Calculations on ZrTi3C4 (space group Cmmm) with HSE03 yield a cell volume V of 172.0 Å³ and a number of formula units Z of 2.
Calculations on Cs3KAg2As2 (space group Pm) with r²SCAN yield a cell volume of 283.2 Å³ and a number of atoms in the cell of 8.
Calculations on Li2ZnSiS2Te2 (space group C2) with HSE yield a unit cell volume (16 atoms) of 375.1 Å³ and a volume per atom of 23.44 Å³.
Calculations on CdZn3O4 (space group Cm) with GGA-PBE yield a unit cell volume of 430.9 Å³ and a number of formula units Z of 4.
With r2SCAN+rVV10, we obtain for ZrBi (space group Fm-3m) a unit-cell volume of 211.7 Å³, a number of atoms in the cell of 8 and a volume per atom of 26.46 Å³.
Calculations on Na2YTe2F (space group Cmmm) with GGA-PBEsol yield a cell volume (Z = 2) of 334.1 Å³ and a volume per atom of 27.84 Å³.
With PW91, we obtain for Si3Ge (space group P-4m2) a unit cell volume of 84.89 Å³, a number of atoms in the cell of 4 and a volume per atom of 21.22 Å³.
Calculations on TaIrCu4 (space group F-43m) with PET-OMAD-S (machine-learned potential) yield a cell volume V (24 atoms) of 296.8 Å³.